First-principles data

We ran r²SCAN+rVV10 on C15H12N2O3 (space group P21) and found that its shortest C–H bond length is 1.08 angstrom, its shortest C–N bond length is 1.15 angstrom, its shortest C–O bond length is 1.21 angstrom and its nearest-neighbour C–C distance is 1.34 angstrom.

We ran r2SCAN on YZr2Ga4 (space group I4/mmm) and found that its wavelength at the reflectance minimum is 400 nm and its reflectance at the dip is 43 %.

When Sr2MnPt3Sn4 (space group P-4m2) is calculated with r2SCAN, the electronic DOS at the Fermi energy is 0.41 per eV per atom.

When Sc2AlC (space group P63/mmc) (without spin polarization) is calculated with r2SCAN, the ρ is 3.04 g cm⁻³, the cohesive energy per atom is 5.34 eV atom⁻¹ and the total DOS at the Fermi energy is 0.432 per eV per atom.

When Pd8Te7Cl (space group Pmm2) (intermediate pair configuration) is calculated with HSE06, the density of states N(E) averaged over approximately EF ± 0.4 eV is 0.443 states/eV per atom.

We ran r2SCAN on Zr3Al3N (space group Fd-3m) and found that its electric field gradient Vzz at Zr is -9.86 ×10²¹ V/m², its (Vxx − Vyy)/Vzz at the Zr site is 0.15, its Zr quadrupolar coupling magnitude is 41.9 MHz, its highest Zr NQR frequency is 12.5 MHz, its electric field gradient Vzz at N is -0.34 ×10²¹ V/m² and its (Vxx − Vyy)/Vzz at the N site is 0.00.

When CsRbNbF6 (space group P-31c) is calculated with r²SCAN shifted to the HSE06 gap, the ordinary refractive index at 589 nm is 1.48 and the real part of the refractive index for E ∥ c at 589 nm is 1.47.

We ran r2SCAN on YPd2GeSi (space group P4/nmm) and found that its ratio of absorption cross-section to particle volume for a small sphere suspended in water at wavelengths of 400 to 700 nm is 26 μm²/μm³ and its ratio of absorption cross-section to particle volume for a small sphere suspended in water at wavelengths of 700 to 1350 nm is 5.7 μm²/μm³.